Task: estimate the GGA-PBEsol result for rock salt lanthanum phosphide [Fm-3m].
Answer: Poisson's ratio (Hill) 0.253, longitudinal sound speed in the polycrystalline material 5.128 km/s, speed of sound (shear waves, polycrystal) 2.949 km/s and Debye temperature from elastic wave velocities 326.3 K

Experiment gives unstrained BN (cubic, F-43m) a Poisson's ratio of 0.15 and a longitudinal speed of sound of 16365 m/s (polycrystal, sintered single-phase compact). Experiment gives unstrained BN (zinc blende, F-43m) a transverse speed of sound of 11200 m/s (orientational average, inelastic X-ray scattering). Experiment gives unstrained BN (zincblende, F-43m) a Debye temperature of 1700 K (derived from infrared spectrum, infrared spectroscopy).
Q: What does GGA-PBEsol give for BN (boron nitride) [F-43m] (ε_biax = -2% in the (001) plane)?
A: The Poisson's ratio (Hill) is 0.139, the longitudinal sound speed in the polycrystalline material is 16.44 km/s, the speed of sound (shear waves, polycrystal) is 10.64 km/s and the Debye temperature from elastic wave velocities is 1948 K.

Measurements on ZnO (P63mc) find a longitudinal speed of sound of 6.33 km/s. Measurements on ZnO (hexagonal, P63mc) find a Poisson's ratio of 0.358 (293 K, polycrystal average from single-crystal data). Measurements on ZnO (wurtzite, P63mc) find a transverse speed of sound of 2.833 km/s (single crystal, 293 K, Hill average from single-crystal constants, ultrasonic pulse) and a Debye temperature of 416 K (extrapolated to 0 K).
Q: What does GGA-PBE give for ZnO [F-43m]?
A: The Poisson's ratio (Hill) is 0.358, the longitudinal sound speed in the polycrystalline material is 5.811 km/s, the speed of sound (shear waves, polycrystal) is 2.736 km/s and the Debye temperature from elastic wave velocities is 396.2 K.

Task: estimate the GGA-PBEsol result for pyrite-type rhodium disulfide.
Answer: Poisson's ratio (Hill) 0.326, longitudinal sound speed in the polycrystalline material 6.101 km/s, speed of sound (shear waves, polycrystal) 3.100 km/s and Debye temperature from elastic wave velocities 418.1 K